IrLaPdSn$_2$ (space group P4/nmm) was studied in DFT-r2SCAN, where its N(E$_F$) including spin-orbit coupling equals 0.45 per eV per atom.
O$_8$PuSe$_2$Sr (space group P-1) was studied in r2SCAN+U, where its volume magnetization μ$_{0M}$ equals 0.12 T.
Within DFT-r2SCAN, a (11-22) slab of MnSi$_4$V (space group P6$_4$22) (without spin polarization) is found to have a vacuum work function of 4.43 eV.
Within r2SCAN+rVV10 shifted to the HSE06 gap, KNpGeBr6 (space group P-31c) is found to have a n$_∞$ of 1.86, a high-frequency dielectric constant of 3.45, an index of refraction at 589 nm of 1.90, a double refraction at long wavelengths of 0.018, a Δn at 589 nm of 0.020 and a V$_d$ of 28.
NbW$_3$ (space group Immm) was studied in mBEEF, where its V/N equals 15.9 Å³ per atom.
Within r2SCAN+U, Ba$_3$Mn$_2$O$_9$Pt (space group R-3m) is found to have a NN Mn–O separation of 1.92 Å, a NN Pt–O separation of 2.01 Å and a NN Ba–O separation of 2.83 Å.
Ca4MgPd3 (space group I4/mcm) was studied in DFT-r2SCAN, where its (ρλ)_max (worst transport axis) equals 28.9 ×10⁻¹⁶ Ω m².
Within DFT-HSE06, CaCoLaO$_4$ (space group I4mm) is found to have a computed band-gap energy of 2.76 eV.
AuLaSi (space group P6$_3$mc) was studied in DFT-PBEsol, where its minimum optical phonon frequency ω$_{min}$ at the Γ point (imaginary modes negative) equals 56.53 cm⁻¹, its phonon contribution to the basal-plane electrical resistivity at 300 K equals 51.95 μΩ·cm, its ρ$_{ph}$(300 K) along c equals 196.8 μΩ·cm, its electron-phonon coupling constant λ equals 0.317 and its electron mean free path λ (300 K) equals 7.120 nm.
In4Ga2As3Sb3 (space group P3m1) (-1% uniaxial strain along [1-100]) was studied in PET-OMat-S (machine-learned potential), where its minimum optical phonon frequency ω$_{min}$ at the Γ point (imaginary modes negative) equals 23.47 cm⁻¹.
MgTe$_8$Ti$_4$ (space group R-3m) was studied in r2SCAN+rVV10, where its ΔH$_f$ equals -0.83 eV atom⁻¹.
Within DFT-r2SCAN, a (01-12) slab of C$_5$N$_3$Zr$_8$ (space group R-3m) (outermost layer Zr$_4$C$_3$N, subsurface Zr$_4$C$_2$N$_2$) is found to have a vacuum work function of 3.10 eV.
CoMg$_6$NiO$_8$ (space group P4/mmm) was studied in r2SCAN+U, where its number of electrons in occupied 3d states per Ni atom equals 8.3, its mean energy of the filled nickel 3d states measured from the valence band edge equals -2.89 eV, its number of electrons in occupied 3d states per Co atom equals 7.2, its mean energy of the filled cobalt 3d states measured from the valence band edge equals -2.51 eV, its number of electrons in occupied 2p states per O atom equals 5.5 and its mean energy of the filled oxygen 2p states measured from the valence band edge equals -3.03 eV.
Cd$_6$O$_8$Pb (space group Fm-3m) was studied in DFT-r2SCAN, where its lattice thermal conductivity along the a axis at 300 K from the Boltzmann transport equation with r2SCAN equals 3.75 W/(m K), its lattice thermal conductivity along the b axis at 300 K (BTE, r2SCAN) equals 3.75 W/(m K), its lattice thermal conductivity along the c axis at 300 K (BTE, r2SCAN) equals 3.75 W/(m K), its phonon mean-free-path at a normalised accumulated thermal conductivity of 0.5 at 300 K (Peierls–Boltzmann equation, r²SCAN) equals 50.3 nm, its directionally averaged lattice thermal conductivity κ$_l$ at 300 K for a monoisotopic composition (Peierls–Boltzmann equation, r2SCAN) equals 3.77 W/(m K) and its four-phonon scattering fraction for heat-carrying modes at 300 K from the Boltzmann transport equation with r2SCAN equals 9.6 %.
Within r2SCAN+rVV10, a film of ferroelectric orthorhombic HfO$_2$(100) on rock-salt NbN(100) (remark: an idealized interface; this method failed its lab check) is found to have a clamped-ion inverse interface capacitance of 0.6 m²/F and an EOT increase with ions held fixed of 0.2 Å.
BaGe$_2$O$_3$ (space group Imma) was studied in DFT-r2SCAN, where its V/N equals 18.7 Å³ per atom.
Ba$_3$Cu$_2$Zn (space group P4/mmm) was studied in DFT-r2SCAN, where its average QTAIM charge of Ba equals 1.06 e, its average QTAIM charge of Cu equals -1.08 e and its average QTAIM charge of Zn equals -1.02 e.
SrCaMgSbAs (space group Cmc21) (at 600 K) was studied in r2SCAN+rVV10, where its Λ$_{median}$ of heat-carrying phonons equals 15 nm, its median velocity of the phonons responsible for heat conduction equals 2.1 km/s and its median relaxation time τ of the heat carriers equals 5.9 ps.
Within r2SCAN with HSE06 band edges, a Si-on-Al substitution in iron trialuminide (FeAl$_3$) (space group P4$_2$/mnm) (crystallographic position 8j, x/a = 0.34, y/b = 0.34, z/c = 0.26) (remark: further charges may be stable) is found to have a donor level (+/0) above E$_v$ of 0.65 eV and a donor level (+/0) below E$_c$ of 0.01 eV.
F$_6$HfInNa (space group P312) was studied in DFT-PBEsol, where its CBM effective mass equals 0.72 m₀.
C2H10CrN2O4 (space group P212121) was studied in DFT-HSE06, where its computed band-gap energy equals 4.76 eV.
Within DFT-r2SCAN, SrAgGa (space group P63/mmc) is found to have a principal component of the electric field gradient at the strontium site of -1.76 ×10²¹ V/m², a η$_Q$(Sr) of 0.00, an absolute value of the nuclear quadrupole coupling constant of strontium of 13.0 MHz, a highest-frequency Sr NQR line of 2.17 MHz, a principal component of the electric field gradient at the silver site of 11.3 ×10²¹ V/m² and a η$_Q$(Ag) of 0.00.
Within GAM, Ca$_2$CuGaRh (space group Imm2) is found to have a ΔH$_f$ of -0.23 eV atom⁻¹.
Within DFT-r2SCAN, HfIn$_2$Sc (space group P4/mmm) is found to have an interband part of Im ε(ω) at a photon energy of 3 eV of 15 and an interband part of Im ε(ω) at a photon energy of 5 eV of 12.